Simulation summary

Ag2BeSnSe4 (I-4)
functional: GW (G₀W₀@r2SCAN)
Z(VBM): 0.75
Z_CBM: 0.78